{"compound": "Ni7Ir3", "space_group": "#12", "method": "r²SCAN", "hull distance [meV/atom]": 50, "atomization energy per atom [eV atom⁻¹]": 5.36, "N(EF) [per eV per atom]": 1.22, "γ_band [mJ/(mol K²)]": 28.8, "mass density [g cm⁻³]": 13.83, "formation enthalpy with spin-orbit coupling [eV atom⁻¹]": 0.028}